Computed values

Compound  Symmetry  Method  Result
Al1 N1 V2  P63/mmc, hexagonal  HSEsol  calculated band gap 0.00 eV
Bi1 Br3  C2/m, monoclinic  r2SCAN+rVV10  mean phonon frequency (Bi) 80 cm-1; mean phonon frequency (Br) 93 cm-1